trigonal Mg3Hg3S2Te4 [P3m1] by DFT-r2SCAN → unit-cell volume 372.4 Å³, number of atoms in the cell 12
rhombohedral AlSb [R-3m] by PBE+D3(BJ) → unit cell volume (hexagonal axes, Z = 6) 269.6 Å³
monoclinic C6H6S6 [P2_1/c] by r2SCAN+D3(BJ) → unit cell volume 477.3 Å³, number of atoms in the cell 36
AlInGa2O6 [Cm] by DFT-PBEsol → volume of the unit cell (20 atoms) 219.9 Å³